Computed values

amorphous aluminum silicon yttrium oxide (Si/(Al+Si+Y) = 0.3, Y/(Al+Si+Y) = 0.3) / r²SCAN+rVV10 (remark: a learned potential made the glass) / Cahill-Pohl minimum thermal conductivity at 300 K: 1.1 W/(m K) / Cahill-Pohl minimum thermal conductivity at high temperature: 1.4 W/(m K) / longitudinal speed of sound: 6.37 km/s / transverse speed of sound: 3.45 km/s
amorphous ZrYON (26.1 at.% Zr, 14.7 at.% Y, 29.6 at.% O and 29.6 at.% N) / r²SCAN+rVV10 (remark: a learned potential made the glass) / Cahill-Pohl minimum thermal conductivity at 300 K: 0.97 W/(m K) / Cahill-Pohl minimum thermal conductivity at high temperature: 1.1 W/(m K) / longitudinal speed of sound: 5.70 km/s / transverse speed of sound: 3.00 km/s
amorphous As-Te-S-Se (26 at.% Te, 24 at.% S and 20 at.% Se, balance As) / r²SCAN+rVV10 (remark: a learned potential made the glass; its conductivities tend to be high) / Cahill-Pohl minimum thermal conductivity at 300 K: 0.27 W/(m K) / Cahill-Pohl minimum thermal conductivity at high temperature: 0.27 W/(m K) / longitudinal speed of sound: 2.26 km/s / transverse speed of sound: 1.20 km/s
amorphous aluminum boron zirconium oxide (B/(Al+B+Zr) = 0.45, Zr/(Al+B+Zr) = 0.05) / r²SCAN+rVV10 (remark: a learned potential made the glass) / Cahill-Pohl minimum thermal conductivity at 300 K: 1.3 W/(m K) / Cahill-Pohl minimum thermal conductivity at high temperature: 1.5 W/(m K) / longitudinal speed of sound: 6.59 km/s / transverse speed of sound: 3.63 km/s
amorphous tin aluminum indium gallium oxide (Al/(Sn+Al+In+Ga) = 0.25, In/(Sn+Al+In+Ga) = 0.24, Ga/(Sn+Al+In+Ga) = 0.22) / r²SCAN+rVV10 (remark: a learned potential made the glass) / Cahill-Pohl minimum thermal conductivity at 300 K: 1.1 W/(m K) / Cahill-Pohl minimum thermal conductivity at high temperature: 1.3 W/(m K) / longitudinal speed of sound: 5.85 km/s / transverse speed of sound: 3.00 km/s
amorphous Sn76Zn24 oxide / r²SCAN+rVV10 (remark: a learned potential made the glass) / Cahill-Pohl minimum thermal conductivity at 300 K: 0.96 W/(m K) / Cahill-Pohl minimum thermal conductivity at high temperature: 1.1 W/(m K) / longitudinal speed of sound: 5.17 km/s / transverse speed of sound: 2.66 km/s
amorphous tin indium aluminum oxide (In/(Sn+In+Al) = 0.27, Al/(Sn+In+Al) = 0.11) / r²SCAN+rVV10 (remark: a learned potential made the glass) / Cahill-Pohl minimum thermal conductivity at 300 K: 0.97 W/(m K) / Cahill-Pohl minimum thermal conductivity at high temperature: 1.1 W/(m K) / longitudinal speed of sound: 5.32 km/s / transverse speed of sound: 2.69 km/s
amorphous ZTO (Sn:Zn = 60:40) / r²SCAN+rVV10 (remark: a learned potential made the glass) / Cahill-Pohl minimum thermal conductivity at 300 K: 0.98 W/(m K) / Cahill-Pohl minimum thermal conductivity at high temperature: 1.1 W/(m K) / longitudinal speed of sound: 5.30 km/s / transverse speed of sound: 2.65 km/s
amorphous Si68H14O10N8 at 2.371 g/cm³ / r²SCAN+rVV10 (remark: a learned potential made the glass) / Cahill-Pohl minimum thermal conductivity at 300 K: 1.1 W/(m K) / Cahill-Pohl minimum thermal conductivity at high temperature: 1.4 W/(m K) / longitudinal speed of sound: 7.25 km/s / transverse speed of sound: 4.12 km/s
amorphous tin indium germanium aluminum oxide (In/(Sn+In+Ge+Al) = 0.24, Ge/(Sn+In+Ge+Al) = 0.22, Al/(Sn+In+Ge+Al) = 0.08) / r²SCAN+rVV10 (remark: a learned potential made the glass) / Cahill-Pohl minimum thermal conductivity at 300 K: 0.95 W/(m K) / Cahill-Pohl minimum thermal conductivity at high temperature: 1.1 W/(m K) / longitudinal speed of sound: 5.14 km/s / transverse speed of sound: 2.67 km/s
amorphous tantalum titanium barium oxide (Ti/(Ta+Ti+Ba) = 0.15, Ba/(Ta+Ti+Ba) = 0.1) / r²SCAN+rVV10 (remark: a learned potential made the glass) / Cahill-Pohl minimum thermal conductivity at 300 K: 0.76 W/(m K) / Cahill-Pohl minimum thermal conductivity at high temperature: 0.82 W/(m K) / longitudinal speed of sound: 4.11 km/s / transverse speed of sound: 2.22 km/s
amorphous silicon phosphorus oxide (Si₀.₉₂P₀.₀₈O₂.₀₄) / r²SCAN+rVV10 (remark: a learned potential made the glass) / Cahill-Pohl minimum thermal conductivity at 300 K: 0.98 W/(m K) / Cahill-Pohl minimum thermal conductivity at high temperature: 1.1 W/(m K) / longitudinal speed of sound: 5.53 km/s / transverse speed of sound: 3.34 km/s
amorphous aluminum phosphorus silicon oxide (P/(Al+P+Si) = 0.3, Si/(Al+P+Si) = 0.07) / r²SCAN+rVV10 (remark: a learned potential made the glass) / Cahill-Pohl minimum thermal conductivity at 300 K: 1.3 W/(m K) / Cahill-Pohl minimum thermal conductivity at high temperature: 1.6 W/(m K) / longitudinal speed of sound: 6.96 km/s / transverse speed of sound: 3.95 km/s
amorphous tin aluminum oxide (Al/(Sn+Al) = 0.27) / r²SCAN+rVV10 (remark: a learned potential made the glass) / Cahill-Pohl minimum thermal conductivity at 300 K: 1.1 W/(m K) / Cahill-Pohl minimum thermal conductivity at high temperature: 1.2 W/(m K) / longitudinal speed of sound: 5.66 km/s / transverse speed of sound: 2.99 km/s
amorphous Se-Ga (19 at.% Ga, balance Se) / r²SCAN+rVV10 (remark: a learned potential made the glass; its conductivities tend to be high) / Cahill-Pohl minimum thermal conductivity at 300 K: 0.28 W/(m K) / Cahill-Pohl minimum thermal conductivity at high temperature: 0.28 W/(m K) / longitudinal speed of sound: 2.31 km/s / transverse speed of sound: 1.25 km/s
amorphous ZTO (Sn:Zn = 79:21) / r²SCAN+rVV10 (remark: a learned potential made the glass) / Cahill-Pohl minimum thermal conductivity at 300 K: 0.96 W/(m K) / Cahill-Pohl minimum thermal conductivity at high temperature: 1.1 W/(m K) / longitudinal speed of sound: 5.23 km/s / transverse speed of sound: 2.69 km/s
amorphous Si₀.₇₆₁B₀.₂₃₉:H (12 at.% H, 2.285 g/cc) / r²SCAN+rVV10 (remark: a learned potential made the glass) / Cahill-Pohl minimum thermal conductivity at 300 K: 1.2 W/(m K) / Cahill-Pohl minimum thermal conductivity at high temperature: 1.5 W/(m K) / longitudinal speed of sound: 7.85 km/s / transverse speed of sound: 4.46 km/s
amorphous In16Se73S11 / r²SCAN+rVV10 (remark: a learned potential made the glass; its conductivities tend to be high) / Cahill-Pohl minimum thermal conductivity at 300 K: 0.28 W/(m K) / Cahill-Pohl minimum thermal conductivity at high temperature: 0.29 W/(m K) / longitudinal speed of sound: 2.33 km/s / transverse speed of sound: 1.26 km/s
amorphous Hf70Al30 oxide / r²SCAN+rVV10 (remark: a learned potential made the glass) / Cahill-Pohl minimum thermal conductivity at 300 K: 1.0 W/(m K) / Cahill-Pohl minimum thermal conductivity at high temperature: 1.2 W/(m K) / longitudinal speed of sound: 5.20 km/s / transverse speed of sound: 2.76 km/s
amorphous aluminum hafnium silicon oxide (Hf/(Al+Hf+Si) = 0.39, Si/(Al+Hf+Si) = 0.14) / r²SCAN+rVV10 (remark: a learned potential made the glass) / Cahill-Pohl minimum thermal conductivity at 300 K: 1.1 W/(m K) / Cahill-Pohl minimum thermal conductivity at high temperature: 1.3 W/(m K) / longitudinal speed of sound: 5.60 km/s / transverse speed of sound: 2.99 km/s
amorphous tin magnesium germanium oxide (Mg/(Sn+Mg+Ge) = 0.24, Ge/(Sn+Mg+Ge) = 0.16) / r²SCAN+rVV10 (remark: a learned potential made the glass) / Cahill-Pohl minimum thermal conductivity at 300 K: 1.0 W/(m K) / Cahill-Pohl minimum thermal conductivity at high temperature: 1.2 W/(m K) / longitudinal speed of sound: 5.47 km/s / transverse speed of sound: 2.86 km/s
amorphous GeO (atomic ratio Ge:O = 33.3:66.7) / r²SCAN+rVV10 (remark: a learned potential made the glass) / Cahill-Pohl minimum thermal conductivity at 300 K: 0.69 W/(m K) / Cahill-Pohl minimum thermal conductivity at high temperature: 0.73 W/(m K) / longitudinal speed of sound: 3.73 km/s / transverse speed of sound: 2.23 km/s
amorphous HfYMgON (24.8 at.% Hf, 8 at.% Y, 7.2 at.% Mg, 42 at.% O and 18 at.% N) / r²SCAN+rVV10 (remark: a learned potential made the glass) / Cahill-Pohl minimum thermal conductivity at 300 K: 0.95 W/(m K) / Cahill-Pohl minimum thermal conductivity at high temperature: 1.1 W/(m K) / longitudinal speed of sound: 5.10 km/s / transverse speed of sound: 2.72 km/s
amorphous Sn79Ga13In8 oxide / r²SCAN+rVV10 (remark: a learned potential made the glass) / Cahill-Pohl minimum thermal conductivity at 300 K: 0.99 W/(m K) / Cahill-Pohl minimum thermal conductivity at high temperature: 1.1 W/(m K) / longitudinal speed of sound: 5.34 km/s / transverse speed of sound: 2.77 km/s
amorphous Se-Te-As-In (26 at.% Te, 20 at.% As and 8 at.% In, balance Se) / r²SCAN+rVV10 (remark: a learned potential made the glass; its conductivities tend to be high) / Cahill-Pohl minimum thermal conductivity at 300 K: 0.26 W/(m K) / Cahill-Pohl minimum thermal conductivity at high temperature: 0.26 W/(m K) / longitudinal speed of sound: 2.25 km/s / transverse speed of sound: 1.20 km/s
amorphous SiYON (28.1 at.% Si, 8.4 at.% Y, 52.7 at.% O and 10.8 at.% N) / r²SCAN+rVV10 (remark: a learned potential made the glass) / Cahill-Pohl minimum thermal conductivity at 300 K: 1.1 W/(m K) / Cahill-Pohl minimum thermal conductivity at high temperature: 1.3 W/(m K) / longitudinal speed of sound: 6.22 km/s / transverse speed of sound: 3.50 km/s
amorphous Se-Te-Ge (38 at.% Te and 20 at.% Ge, balance Se) / r²SCAN+rVV10 (remark: a learned potential made the glass; its conductivities tend to be high) / Cahill-Pohl minimum thermal conductivity at 300 K: 0.24 W/(m K) / Cahill-Pohl minimum thermal conductivity at high temperature: 0.25 W/(m K) / longitudinal speed of sound: 2.15 km/s / transverse speed of sound: 1.18 km/s
amorphous Ti-Zr-O (cation ratio Ti:Zr = 83:17) / r²SCAN+rVV10 (remark: a learned potential made the glass) / Cahill-Pohl minimum thermal conductivity at 300 K: 1.2 W/(m K) / Cahill-Pohl minimum thermal conductivity at high temperature: 1.5 W/(m K) / longitudinal speed of sound: 6.40 km/s / transverse speed of sound: 3.42 km/s
amorphous Te-Se-Ge (38 at.% Se and 18 at.% Ge, balance Te) / r²SCAN+rVV10 (remark: a learned potential made the glass; its conductivities tend to be high) / Cahill-Pohl minimum thermal conductivity at 300 K: 0.24 W/(m K) / Cahill-Pohl minimum thermal conductivity at high temperature: 0.24 W/(m K) / longitudinal speed of sound: 2.16 km/s / transverse speed of sound: 1.16 km/s
amorphous ITZO (Zn:Sn:In = 55:30:15) / r²SCAN+rVV10 (remark: a learned potential made the glass) / Cahill-Pohl minimum thermal conductivity at 300 K: 0.92 W/(m K) / Cahill-Pohl minimum thermal conductivity at high temperature: 1.0 W/(m K) / longitudinal speed of sound: 5.03 km/s / transverse speed of sound: 2.52 km/s
amorphous Si56La36Ti8 oxide / r²SCAN+rVV10 (remark: a learned potential made the glass) / Cahill-Pohl minimum thermal conductivity at 300 K: 0.86 W/(m K) / Cahill-Pohl minimum thermal conductivity at high temperature: 0.95 W/(m K) / longitudinal speed of sound: 4.86 km/s / transverse speed of sound: 2.57 km/s
amorphous hafnium silicon aluminum oxide (Si/(Hf+Si+Al) = 0.36, Al/(Hf+Si+Al) = 0.1) / r²SCAN+rVV10 (remark: a learned potential made the glass) / Cahill-Pohl minimum thermal conductivity at 300 K: 0.94 W/(m K) / Cahill-Pohl minimum thermal conductivity at high temperature: 1.0 W/(m K) / longitudinal speed of sound: 4.84 km/s / transverse speed of sound: 2.68 km/s